Computed values

r2SCAN predicts that the (001) surface plane of MnCo$_4$Ge$_6$ in I$\bar{4}$2m, #121 (terminated by 2 Ge over 2 Co) has a WF of 5.08 eV.